First-principles data

1. HfGeO4 (I41/amd): r²SCAN r2SCAN-calculated ε_inf 4.00